{"compound": "Ba2Au3ZnSb4", "space_group": "P-4m2", "method": "r²SCAN+rVV10", "energy above hull [meV/atom]": 30, "cohesive energy [eV/atom]": 3.53, "states at Fermi level [per eV per atom]": 0.21, "unenhanced Sommerfeld coefficient [mJ/(mol K²)]": 4.9, "density [g/cm³]": 8.95, "formation energy with spin-orbit coupling [eV/atom]": -0.655}
{"compound": "Ag6ZnAl5", "space_group": "C2/m", "method": "r2SCAN", "energy above hull [meV/atom]": 34, "cohesive energy [eV/atom]": 3.07, "states at Fermi level [per eV per atom]": 0.32, "unenhanced Sommerfeld coefficient [mJ/(mol K²)]": 9.1, "density [g/cm³]": 7.21}
{"compound": "Ba2Pt3AgSb4", "space_group": "P-4m2", "method": "r²SCAN+rVV10", "energy above hull [meV/atom]": 16, "cohesive energy [eV/atom]": 4.55, "states at Fermi level [per eV per atom]": 0.46, "unenhanced Sommerfeld coefficient [mJ/(mol K²)]": 10.9, "density [g/cm³]": 9.87, "formation energy with spin-orbit coupling [eV/atom]": -0.811}
{"compound": "WFe2", "space_group": "Fd-3m", "method": "r2SCAN", "energy above hull [meV/atom]": 141, "cohesive energy [eV/atom]": 5.62, "states at Fermi level [per eV per atom]": 0.94, "unenhanced Sommerfeld coefficient [mJ/(mol K²)]": 6.63, "density [g/cm³]": 12.76, "formation energy with spin-orbit coupling [eV/atom]": 0.148}
{"compound": "FeCo4Ir15", "space_group": "#123", "method": "r2SCAN", "energy above hull [meV/atom]": 44, "cohesive energy [eV/atom]": 6.51, "states at Fermi level [per eV per atom]": 0.89, "unenhanced Sommerfeld coefficient [mJ/(mol K²)]": 42.2, "density [g/cm³]": 19.4, "formation energy with spin-orbit coupling [eV/atom]": 0.007}
{"compound": "Sn3Se2S", "space_group": "#71", "method": "r²SCAN+rVV10", "energy above hull [meV/atom]": 63, "cohesive energy [eV/atom]": 3.58, "states at Fermi level [per eV per atom]": 0.012, "unenhanced Sommerfeld coefficient [mJ/(mol K²)]": 0.18, "density [g/cm³]": 5.83, "formation energy with spin-orbit coupling [eV/atom]": -0.419}
{"compound": "ScHfNb", "space_group": "P4/nmm", "method": "r2SCAN", "energy above hull [meV/atom]": 75, "cohesive energy [eV/atom]": 5.54, "states at Fermi level [per eV per atom]": 0.97, "unenhanced Sommerfeld coefficient [mJ/(mol K²)]": 6.81, "density [g/cm³]": 8.07, "formation energy with spin-orbit coupling [eV/atom]": 0.068}
{"compound": "Ca8NiAg2", "space_group": "#12", "method": "r2SCAN", "energy above hull [meV/atom]": 61, "cohesive energy [eV/atom]": 2.55, "states at Fermi level [per eV per atom]": 0.73, "unenhanced Sommerfeld coefficient [mJ/(mol K²)]": 18.9, "density [g/cm³]": 2.67}
{"compound": "Sc3Co6Si2", "space_group": "#229", "method": "r2SCAN", "energy above hull [meV/atom]": 20, "cohesive energy [eV/atom]": 5.01, "states at Fermi level [per eV per atom]": 0.57, "unenhanced Sommerfeld coefficient [mJ/(mol K²)]": 14.7, "density [g/cm³]": 6.01}
{"compound": "Mg3Pd12In", "space_group": "#123", "method": "r2SCAN", "energy above hull [meV/atom]": 17, "cohesive energy [eV/atom]": 4.01, "states at Fermi level [per eV per atom]": 0.85, "unenhanced Sommerfeld coefficient [mJ/(mol K²)]": 32.0, "density [g/cm³]": 9.88}
{"compound": "Ca2GaBiAs", "space_group": "#11", "method": "r²SCAN+rVV10", "energy above hull [meV/atom]": 117, "cohesive energy [eV/atom]": 3.46, "states at Fermi level [per eV per atom]": 0.41, "unenhanced Sommerfeld coefficient [mJ/(mol K²)]": 4.85, "density [g/cm³]": 5.09, "formation energy with spin-orbit coupling [eV/atom]": -0.834}
{"compound": "Ba3Mg3Ag8", "space_group": "#71", "method": "r2SCAN", "energy above hull [meV/atom]": 53, "cohesive energy [eV/atom]": 2.65, "states at Fermi level [per eV per atom]": 0.47, "unenhanced Sommerfeld coefficient [mJ/(mol K²)]": 15.5, "density [g/cm³]": 6.31}
{"compound": "Ti3PdIn2", "space_group": "#123", "method": "r2SCAN", "energy above hull [meV/atom]": 19, "cohesive energy [eV/atom]": 4.18, "states at Fermi level [per eV per atom]": 0.49, "unenhanced Sommerfeld coefficient [mJ/(mol K²)]": 6.96, "density [g/cm³]": 7.36}
{"compound": "Sc6GeSb2Te3", "space_group": "#12", "method": "r2SCAN", "energy above hull [meV/atom]": 17, "cohesive energy [eV/atom]": 4.56, "states at Fermi level [per eV per atom]": 0.41, "unenhanced Sommerfeld coefficient [mJ/(mol K²)]": 11.8, "density [g/cm³]": 5.39, "formation energy with spin-orbit coupling [eV/atom]": -1.227}
{"compound": "Ti4VAl3", "space_group": "Pmma", "method": "r2SCAN", "energy above hull [meV/atom]": 10, "cohesive energy [eV/atom]": 4.63, "states at Fermi level [per eV per atom]": 0.50, "unenhanced Sommerfeld coefficient [mJ/(mol K²)]": 9.44, "density [g/cm³]": 4.15}
{"compound": "Ba8Mn3N8", "space_group": "#12", "method": "r2SCAN", "energy above hull [meV/atom]": 49, "cohesive energy [eV/atom]": 4.14, "states at Fermi level [per eV per atom]": 0.40, "unenhanced Sommerfeld coefficient [mJ/(mol K²)]": 17.9, "density [g/cm³]": 5.33}